Calculated properties

Q: What does r2SCAN+U give for BaNiO2 (Cmcm)?
A: The s11(0 K) is 7.60 1/TPa, the s22(0 K) is 8.31 1/TPa, the s33(0 K) is 7.61 1/TPa, the s12(0 K) is -3.01 1/TPa, the s13(0 K) is 0.02 1/TPa and the s23(0 K) is -2.63 1/TPa.

Q: What does r²SCAN give for the titanium chromium phosphide TiCrP (P-62m)?
A: The S11 + S12 at 0 K is 2.38 1/TPa, the s13(0 K) is -0.90 1/TPa and the s33(0 K) is 4.05 1/TPa.

Q: What does r²SCAN give for the barium molybdenum oxide Ba2MoO5 (Pna21)?
A: The s11(0 K) is 14.4 1/TPa, the s22(0 K) is 10.6 1/TPa, the s33(0 K) is 11.0 1/TPa, the s12(0 K) is -5.82 1/TPa, the s13(0 K) is 0.71 1/TPa and the s23(0 K) is -4.61 1/TPa.